Computed values

Within r²SCAN with HSE06 band edges, O vacancy in Sr2MgWO6 (I4/m) (site 8h at 0.22 0.29 0, in the growth that favours it most) (remark: further charges may be stable) is found to have an energy of defect formation with the Fermi level at the gap centre of -0.64 eV.